Simulation summary

| formula | space group | functional | remark | result |
|---|---|---|---|---|
| Tl2GeS2 | No. 164 | vdW-DF3-opt2 | - | cell volume (5 atoms) 128.9 Å³ |
| Li2Sn(OH)6 | P-3 | r²SCAN+rVV10 | - | cell volume V 115.4 Å³; number of formula units Z 1 |
| MnPS3 | No. 12 | optB88-vdW | - | cell volume (20 atoms) 410.2 Å³ |
| CdTe | No. 62 | r²SCAN+rVV10 | - | cell volume V (8 atoms) 265.4 Å³; volume per atom 33.18 Å³ |
| Mg2Si | No. 225 | r²SCAN | - | unit cell volume 253.4 Å³; number of atoms in the cell 12 |
| InGaP2 | No. 156 | PW91 | - | unit cell volume 95.98 Å³; number of atoms in the cell 4; volume per atom 23.99 Å³ |
| KEuSiS4 | No. 4 | r²SCAN | - | unit-cell volume 361.9 Å³; number of atoms in the cell 14 |
| TbPdAu6 | No. 225 | r²SCAN | - | unit cell volume (Z = 4) 588.2 Å³ |
| BaSrF4 | No. 166 | PBE | - | volume of the conventional unit cell (hexagonal axes, 18 atoms) 335.7 Å³ |
| Pt3In | No. 139 | PBEsol | - | volume of the conventional unit cell (Z = 2) 128.3 Å³ |
| SnGe | No. 194 | SevenNet-l3i5 (machine-learned potential) | - | volume of the unit cell (4 atoms) 100.4 Å³ |
| Li3Fe5O8 | No. 11 | r²SCAN+U | - | unit cell volume (32 atoms) 302.7 Å³ |
| AuInTe4 | No. 2 | HSE12s | doubtful | cell volume 185.6 Å³; number of formula units Z 1 |
| Zn8SnS8Cl4 | No. 111 | r²SCAN+rVV10 | - | volume of the conventional unit cell (21 atoms) 451.7 Å³; volume per atom 21.51 Å³ |
| Ge3C | P-4m2 | MACE-MPA-0 (machine-learned potential) | - | cell volume 66.77 Å³; number of formula units Z 1 |
| TiAl3 | No. 123 | r²SCAN | - | unit cell volume (Z = 1) 64.47 Å³; volume per atom 16.12 Å³ |
| Sr2Bi2O7 | No. 74 | SevenNet-0 (machine-learned potential) | - | unit cell volume (44 atoms) 694.8 Å³ |
| La2CrN4 | No. 11 | r²SCAN+rVV10 | - | volume of the unit cell (Z = 2) 212.5 Å³; volume per atom 15.18 Å³ |
| HgZn4STe4 | R3m | Stillinger-Weber (force field) | - | cell volume V (hexagonal axes) 820.3 Å³; number of formula units Z 3 |
| InAl3Sb4 | Cm | PBEsol | - | cell volume 488.7 Å³; number of formula units Z 2 |
| Li2TiVN3 | R3m | r²SCAN | - | unit cell volume (hexagonal axes) 183.5 Å³; number of formula units Z 3; volume per atom 8.740 Å³ |
| TaVSiGe | No. 25 | rSCAN | - | cell volume V 120.9 Å³; number of atoms in the cell 8 |
| Hf5Zn2Ga | No. 139 | r²SCAN | - | unit-cell volume 301.1 Å³; number of atoms in the cell 16 |
| Sc4MgZnGa2 | No. 123 | PBEsol | - | conventional cell volume (8 atoms) 150.6 Å³ |
| Na2O2 | No. 194 | r²SCAN+rVV10 | - | cell volume 96.00 Å³; number of atoms in the cell 8 |
| MgSb2Se4 | Cmc21 | r²SCAN+rVV10 | - | unit cell volume (28 atoms) 753.8 Å³; volume per atom 26.92 Å³ |
| NaBa3N | P63/mmc | r²SCAN+rVV10 | - | unit cell volume 428.3 Å³; number of formula units Z 2; volume per atom 42.83 Å³ |
| C16H19BrN2O2 | No. 4 | r²SCAN+rVV10 | - | unit-cell volume (Z = 2) 716.0 Å³ |
| RbGaBr2Cl | No. 2 | PBEsol | - | unit cell volume 345.6 Å³; number of atoms in the cell 10 |
| PtCu5Zn4 | No. 12 | r²SCAN | - | unit-cell volume (20 atoms) 253.4 Å³ |
| Ba7Al2Se9 | No. 149 | r²SCANh | - | unit cell volume 652.9 Å³; number of atoms in the cell 18 |
| MgSb4Te4 | No. 166 | r²SCAN+rVV10 | - | unit cell volume (hexagonal axes) 860.5 Å³; number of formula units Z 3 |